DFT results

cubic Fe4MnTi in #216; DFT (r2SCAN); unit cell volume 309.1 Å³; number of formula units Z 4; volume per atom 12.88 Å³
rhombohedral WTe3O12 in #167; r2SCAN+rVV10; unit cell volume (hexagonal axes, 96 atoms) 1110 Å³
tetragonal Cu2V3 in #139; DFT-LDA; unit cell volume 119.8 Å³; number of formula units Z 2; volume per atom 11.98 Å³
trigonal ordered PtSe1.2Te0.8 in #156; rVV10; unit cell volume (15 atoms) 352.0 Å³